Mg<sub>3</sub>HfIn<sub>4</sub> (I4/mmm); r2SCAN; unit cell volume (16 atoms): 350.9 Å³
C<sub>7</sub>H<sub>9</sub>N (Fdd2); r2SCAN+rVV10; unit cell volume (Z = 8): 1213 Å³; volume per atom: 8.920 Å³
KCo2In9 (P6/mmm); LDA; unit cell volume: 267.2 Å³; number of atoms in the cell: 12; volume per atom: 22.26 Å³
GeGaBiSe (P3m1); PET-OMat-S+D3(BJ) (machine-learned potential); unit cell volume (4 atoms): 110.9 Å³; volume per atom: 27.72 Å³
cobalt (Co) (I-43m); PET-OMat-S (machine-learned potential); unit cell volume (58 atoms): 638.9 Å³
FeB-type YNi (Pnma); revPBE+D3; unit cell volume (8 atoms): 154.1 Å³; volume per atom: 19.26 Å³
InSbTe<sub>2</sub> (R-3m); PET-OMAD-S (machine-learned potential); unit cell volume (hexagonal axes, Z = 3): 366.5 Å³; volume per atom: 30.54 Å³
LiOsGe2O6 (Fm-3m); PBE; unit cell volume: 459.3 Å³; number of atoms in the cell: 40
CsRbLiSb (P2<sub>1</sub>/m); PBEsol; unit cell volume: 317.5 Å³; number of atoms in the cell: 8; volume per atom: 39.69 Å³
BaHg<sub>2</sub>Te<sub>3</sub> (P-62m); r2SCAN+rVV10; unit cell volume: 270.2 Å³; number of formula units Z: 1; volume per atom: 45.04 Å³
HfPSe (Immm); r2SCAN; unit cell volume (12 atoms): 226.6 Å³; volume per atom: 18.88 Å³
YAlN<sub>2</sub> (P3m1); PET-OMat-S+D3(BJ) (machine-learned potential); unit cell volume: 168.9 Å³; number of formula units Z: 3
manganese phosphide (MnP) (Pnma); PET-OMat-S (machine-learned potential); unit cell volume (8 atoms): 96.68 Å³
Ba<sub>3</sub>Sn<sub>2</sub>S<sub>7</sub> (I4/mmm); optB88-vdW; unit cell volume (Z = 2): 669.3 Å³
CdCuBi<sub>4</sub>S<sub>8</sub> (C2/m); MACE-MPA-0 (machine-learned potential); unit cell volume (Z = 2): 686.5 Å³; volume per atom: 24.52 Å³
V<sub>2</sub>Pt (P-62m); PBE; unit cell volume: 129.5 Å³; number of formula units Z: 3